First-principles data

Al2GaBAs4 in P-42m, No. 111
functional: GFN1-xTB (tight binding)
unit-cell volume (8 atoms): 158.5 Å³

Ta6Mo in I4/mmm
functional: r2SCAN
unit-cell volume: 247.9 Å³
number of formula units Z: 2
volume per atom: 17.71 Å³

Ni-Pd compound NiPd in P-6m2, No. 187
functional: PBE
unit-cell volume (Z = 1): 26.83 Å³

defect chalcopyrite cadmium thioaluminate
functional: PBE
unit-cell volume: 325.6 Å³
number of atoms in the cell: 14

Y-Ni-Cu compound Y3Ni8Cu in R3m, No. 160
functional: r2SCAN
unit-cell volume (hexagonal axes): 509.8 Å³
number of formula units Z: 3
volume per atom: 14.16 Å³

Gd2S2Te in P-3m1, No. 164
functional: r2SCAN
unit-cell volume (5 atoms): 136.2 Å³

W-Pt compound WPt3 in Pmmn, No. 59
functional: EAM (force field)
unit-cell volume: 128.3 Å³
number of formula units Z: 2
volume per atom: 16.04 Å³

V-Mo-Ti-Cr compound V6Mo3Ti2Cr in Immm, No. 71
functional: HSE03
unit-cell volume (24 atoms): 337.4 Å³

Ti3TeSe5 in P31m, No. 157
functional: rVV10
unit-cell volume: 211.5 Å³
number of atoms in the cell: 9
volume per atom: 23.50 Å³

lithium copper indium telluride (LiCuIn2Te4) in I-4, No. 82
functional: HSE06
unit-cell volume (16 atoms): 507.8 Å³

PtAgCu2 in Pmm2
functional: PET-MAD-S 1.6 (machine-learned potential)
unit-cell volume (4 atoms): 56.26 Å³

Ta3Ti3Ge2Si in P-62m, No. 189
functional: r2SCAN
unit-cell volume: 144.3 Å³
number of formula units Z: 1
volume per atom: 16.03 Å³

BiNb2AsS4 in P-3m1, No. 164
functional: PET-OMat-S (machine-learned potential)
unit-cell volume (Z = 1): 167.0 Å³

SnGeSi2O8 in Cmmm, No. 65
functional: PET-OMAD-S (machine-learned potential)
unit-cell volume: 222.5 Å³
number of atoms in the cell: 24

hexagonal perovskite Ba3MgIr2O9
functional: r2SCAN
unit-cell volume: 411.0 Å³
number of formula units Z: 2

Rb2Ba10Si4O19 in P4/m, No. 83
functional: r2SCAN
unit-cell volume: 606.2 Å³
number of formula units Z: 1